{"formula": "CaZnNiF6", "sg": "P4_2nm", "case": "at 300 K", "xc": "r2SCAN+U", "median mean free path (MFP) of heat-conducting phonons [nm]": 9.8, "median heat-carrier speed [km/s]": 2.6, "median phonon scattering time for heat-carrying modes [ps]": 3.5}
{"formula": "NiU3O10", "sg": "P-1", "case": "at 600 K", "xc": "r2SCAN+U", "median mean free path (MFP) of heat-conducting phonons [nm]": 12, "median heat-carrier speed [km/s]": 2.5, "median phonon scattering time for heat-carrying modes [ps]": 4.4}
{"formula": "Ca6ZrS8", "sg": "Fm-3m", "case": "at 600 K", "xc": "r2SCAN", "median mean free path (MFP) of heat-conducting phonons [nm]": 17, "median heat-carrier speed [km/s]": 3.1, "median phonon scattering time for heat-carrying modes [ps]": 4.9}
{"formula": "K3Ba2US6", "sg": "C2/m", "case": "at 600 K", "xc": "r2SCAN+rVV10", "median mean free path (MFP) of heat-conducting phonons [nm]": 12, "median heat-carrier speed [km/s]": 2.0, "median phonon scattering time for heat-carrying modes [ps]": 5.3}
{"formula": "La3BeScS7", "sg": "P63", "case": "at 300 K", "xc": "r2SCAN", "median mean free path (MFP) of heat-conducting phonons [nm]": 38, "median heat-carrier speed [km/s]": 2.4, "median phonon scattering time for heat-carrying modes [ps]": 15}
{"formula": "Gd3MnAlS7", "sg": "P6_3", "case": "at 300 K", "xc": "r2SCAN", "median mean free path (MFP) of heat-conducting phonons [nm]": 43, "median heat-carrier speed [km/s]": 2.3, "median phonon scattering time for heat-carrying modes [ps]": 16}
{"formula": "BaGd2NiO5", "sg": "Immm", "case": "at 300 K", "xc": "r2SCAN+U", "median mean free path (MFP) of heat-conducting phonons [nm]": 8.1, "median heat-carrier speed [km/s]": 2.4, "median phonon scattering time for heat-carrying modes [ps]": 3.3}
{"formula": "Mg2MnTaO6", "sg": "P1", "case": "at 600 K", "xc": "r2SCAN+U", "median mean free path (MFP) of heat-conducting phonons [nm]": 21, "median heat-carrier speed [km/s]": 3.6, "median phonon scattering time for heat-carrying modes [ps]": 5.2}
{"formula": "FeHfSbO6", "sg": "P4_2nm", "case": "at 600 K", "xc": "r2SCAN+U", "median mean free path (MFP) of heat-conducting phonons [nm]": 31, "median heat-carrier speed [km/s]": 3.2, "median phonon scattering time for heat-carrying modes [ps]": 8.7}
{"formula": "GeRuTe", "sg": "P21/c", "case": "at 300 K", "xc": "r2SCAN", "median mean free path (MFP) of heat-conducting phonons [nm]": 61, "median heat-carrier speed [km/s]": 2.7, "median phonon scattering time for heat-carrying modes [ps]": 20}
{"formula": "AgCd2AlTe4", "sg": "I-42m", "case": "at 300 K", "xc": "r2SCAN+rVV10", "median mean free path (MFP) of heat-conducting phonons [nm]": 94, "median heat-carrier speed [km/s]": 1.6, "median phonon scattering time for heat-carrying modes [ps]": 56}
{"formula": "Ca2NiTiO6", "sg": "R-3", "case": "at 300 K", "xc": "r2SCAN+U", "median mean free path (MFP) of heat-conducting phonons [nm]": 1.8, "median heat-carrier speed [km/s]": 2.8, "median phonon scattering time for heat-carrying modes [ps]": 0.67}
{"formula": "niobium dioxide (NbO2)", "sg": "P2_1/c", "case": "at 300 K", "xc": "r2SCAN", "median mean free path (MFP) of heat-conducting phonons [nm]": 28, "median heat-carrier speed [km/s]": 3.5, "median phonon scattering time for heat-carrying modes [ps]": 7.6}
{"formula": "Ba3TeSe2", "sg": "P-3m1", "case": "at 300 K", "xc": "r2SCAN+rVV10", "median mean free path (MFP) of heat-conducting phonons [nm]": 30, "median heat-carrier speed [km/s]": 1.7, "median phonon scattering time for heat-carrying modes [ps]": 16}
{"formula": "SrCaSn2O6", "sg": "Pmc2_1", "case": "at 300 K", "xc": "r2SCAN", "median mean free path (MFP) of heat-conducting phonons [nm]": 37, "median heat-carrier speed [km/s]": 3.4, "median phonon scattering time for heat-carrying modes [ps]": 9.6}
{"formula": "SrLu2O4", "sg": "Fd-3m", "case": "at 300 K", "xc": "r2SCAN", "median mean free path (MFP) of heat-conducting phonons [nm]": 130, "median heat-carrier speed [km/s]": 2.5, "median phonon scattering time for heat-carrying modes [ps]": 44}
{"formula": "lanthanum oxyiodide (LaOI)", "sg": "P4/nmm", "case": "at 300 K", "xc": "r2SCAN+rVV10", "median mean free path (MFP) of heat-conducting phonons [nm]": 32, "median heat-carrier speed [km/s]": 2.1, "median phonon scattering time for heat-carrying modes [ps]": 15}
{"formula": "monoclinic erbium niobate", "case": "at 300 K", "xc": "r2SCAN", "median mean free path (MFP) of heat-conducting phonons [nm]": 21, "median heat-carrier speed [km/s]": 2.9, "median phonon scattering time for heat-carrying modes [ps]": 6.1}
{"formula": "BaAu2(SO4)4", "sg": "C2/m", "case": "at 600 K", "xc": "r2SCAN", "median mean free path (MFP) of heat-conducting phonons [nm]": 3.5, "median heat-carrier speed [km/s]": 1.8, "median phonon scattering time for heat-carrying modes [ps]": 2.2}
{"formula": "Ba2Mn2As2O", "sg": "C2/m", "case": "at 600 K", "xc": "r2SCAN", "median mean free path (MFP) of heat-conducting phonons [nm]": 16, "median heat-carrier speed [km/s]": 2.2, "median phonon scattering time for heat-carrying modes [ps]": 6.1}
{"formula": "sodium silicide (NaSi)", "sg": "C2/c", "case": "at 300 K", "xc": "r2SCAN", "median mean free path (MFP) of heat-conducting phonons [nm]": 6.2, "median heat-carrier speed [km/s]": 2.3, "median phonon scattering time for heat-carrying modes [ps]": 2.4}
{"formula": "copper tungstate (CuWO4)", "sg": "P-1", "case": "at 300 K", "xc": "r2SCAN", "median mean free path (MFP) of heat-conducting phonons [nm]": 44, "median heat-carrier speed [km/s]": 2.5, "median phonon scattering time for heat-carrying modes [ps]": 15}
{"formula": "Sr2ZnPN", "sg": "P2_1/m", "case": "at 600 K", "xc": "r2SCAN", "median mean free path (MFP) of heat-conducting phonons [nm]": 15, "median heat-carrier speed [km/s]": 2.5, "median phonon scattering time for heat-carrying modes [ps]": 5.2}
{"formula": "zirconium(IV) nitride (Zr3N4)", "sg": "R-3m", "case": "at 300 K", "xc": "r2SCAN", "median mean free path (MFP) of heat-conducting phonons [nm]": 8.4, "median heat-carrier speed [km/s]": 3.9, "median phonon scattering time for heat-carrying modes [ps]": 2.3}
{"formula": "FeIn2O4", "sg": "I4_1/amd", "case": "at 600 K", "xc": "r2SCAN+U", "median mean free path (MFP) of heat-conducting phonons [nm]": 46, "median heat-carrier speed [km/s]": 3.0, "median phonon scattering time for heat-carrying modes [ps]": 13}
{"formula": "GeSbS", "sg": "Pnna", "case": "at 300 K", "xc": "r2SCAN+rVV10", "median mean free path (MFP) of heat-conducting phonons [nm]": 68, "median heat-carrier speed [km/s]": 1.5, "median phonon scattering time for heat-carrying modes [ps]": 46}
{"formula": "Ca5MnO6", "sg": "C2/m", "case": "at 300 K", "xc": "r2SCAN+U", "median mean free path (MFP) of heat-conducting phonons [nm]": 8.2, "median heat-carrier speed [km/s]": 3.8, "median phonon scattering time for heat-carrying modes [ps]": 2.6}
{"formula": "MgBeSe2", "sg": "I-42d", "case": "at 600 K", "xc": "r2SCAN", "median mean free path (MFP) of heat-conducting phonons [nm]": 48, "median heat-carrier speed [km/s]": 2.7, "median phonon scattering time for heat-carrying modes [ps]": 17}
{"formula": "BaGd2ZnO5", "sg": "Pnma", "case": "at 300 K", "xc": "r2SCAN", "median mean free path (MFP) of heat-conducting phonons [nm]": 33, "median heat-carrier speed [km/s]": 2.5, "median phonon scattering time for heat-carrying modes [ps]": 13}